Task: estimate the MACE-MPA-0 (machine-learned potential) result for Mg₂NaKAs₂ (P4mm).
Answer: unit cell volume 153.0 Å³ and number of formula units Z 1

Q: What does r²SCAN+rVV10 give for ZnBe3Te4 (I-42m)?
A: The unit cell volume is 379.7 Å³, the number of atoms in the cell is 16 and the volume per atom is 23.73 Å³.

Q: What does BEEF-vdW give for CoAgSn6 (R-3)?
A: The unit-cell volume (hexagonal axes, 24 atoms) is 619.0 Å³.

Task: estimate the DFT-HSE06 result for Mo2Pd5Ir (Amm2).
Answer: unit-cell volume 233.6 Å³, number of formula units Z 2 and volume per atom 14.60 Å³

Task: estimate the DFT-r2SCAN result for Zr2Se3 (R-3).
Answer: conventional cell volume (hexagonal axes, Z = 6) 711.9 Å³

Task: estimate the DFT-r2SCAN result for CsRuOsO6 (Imma).
Answer: conventional cell volume (Z = 4) 522.4 Å³

Task: estimate the HSEsol result for CdB₂Te₄ (I4̄).
Answer: volume of the unit cell 351.3 Å³ and number of formula units Z 2

Task: estimate the PET-OMat-S (machine-learned potential) result for Ga₄Co₄Fe₄NbTa₃ (P4̄3m).
Answer: volume of the conventional unit cell 208.8 Å³, number of formula units Z 1 and volume per atom 13.05 Å³

Task: estimate the DFT-r2SCAN result for ordered Hf₀.₅Zr₀.₅N (C2/m).
Answer: unit cell volume 188.6 Å³, number of atoms in the cell 16 and volume per atom 11.79 Å³

Q: What does DFT-r2SCAN give for AgBaO₃ (Pm3̄m)?
A: The volume of the unit cell (Z = 1) is 70.15 Å³ and the volume per atom is 14.03 Å³.

Q: What does DFT-r2SCAN give for Au₃PdHf₂ (P4mm)?
A: The cell volume (6 atoms) is 107.5 Å³.

Task: estimate the TM result for WNbSiP (Imm2).
Answer: cell volume (8 atoms) 121.7 Å³ and volume per atom 15.22 Å³

Q: What does MACE-MPA-0 (machine-learned potential) give for Ni₂PdCo (C2/m)?
A: The volume of the unit cell is 97.82 Å³ and the number of atoms in the cell is 8.

Q: What does vdW-DF3-opt1 give for ZrHf₂Mg₂ (I4/mmm)?
A: The cell volume V (10 atoms) is 216.8 Å³.

Task: estimate the DFT-PBEsol result for InSnBi (F-43m).
Answer: conventional cell volume 392.5 Å³, number of formula units Z 4 and volume per atom 32.71 Å³

Q: What does DFT-r2SCAN give for AgLuOS (Cmme)?
A: The volume of the conventional unit cell is 273.1 Å³ and the number of formula units Z is 4.

Q: What does DFT-r2SCAN give for Cr3O4(OH)2 (Cm)?
A: The volume of the unit cell is 208.8 Å³, the number of formula units Z is 2 and the volume per atom is 9.490 Å³.

Task: estimate the rVV10 result for ordered In₀.₅Al₀.₅S₀.₅Se₀.₅ (Pm).
Answer: conventional cell volume (8 atoms) 211.5 Å³ and volume per atom 26.44 Å³

Q: What does MACE-MPA-0 (machine-learned potential) give for NbVLi₂O₆ (Amm2)?
A: The volume of the conventional unit cell is 279.5 Å³ and the number of atoms in the cell is 20.

Q: What does DFT-r2SCAN give for AgAlS₂ (silver aluminium sulfide) (R3m)?
A: The volume of the conventional unit cell (hexagonal axes, 12 atoms) is 221.5 Å³.

Task: estimate the DFT-r2SCAN result for SnZr₄B₂Te (P6̄m2).
Answer: volume of the conventional unit cell (8 atoms) 155.5 Å³ and volume per atom 19.44 Å³

Task: estimate the DFT-r2SCAN result for CoCaH₃ (Pm3̄m).
Answer: conventional cell volume 43.75 Å³ and number of formula units Z 1

Task: estimate the vdW-DF3-opt2 result for TaSeS (P6₃mc).
Answer: unit-cell volume (6 atoms) 121.4 Å³

Q: What does revPBE give for KLaHf2O6 (P4/mmm)?
A: The cell volume is 144.0 Å³ and the number of atoms in the cell is 10.